Computed values

Formula; Theory; Remark; Total thermal conductivity (300 K) [W/(m·K)]; Electron thermal conductivity at 300 K [W/(m·K)]; Phonon contribution to the thermal conductivity at 300 K [W/(m·K)]
glassy Ni69La25P6 (at.%); DFT (r2SCAN); "a learned potential made the glass; this method failed its lab check"; 3.60; 3.15; 0.46